CaPd2P [Pnma] | r2SCAN | energy above hull 35 meV/atom | cohesive energy 4.34 eV/atom | states at Fermi level 0.39 per eV per atom | unenhanced Sommerfeld coefficient 3.64 mJ/(mol K²) | density 6.82 g/cm³